DFT (LDA) run on TaTe2 [Pa-3] finished: cell volume V (12 atoms) = 305.8 Å³
hybrid DFT (HSE06) run on CSScY [P6_3mc] finished: cell volume V (8 atoms) = 137.1 Å³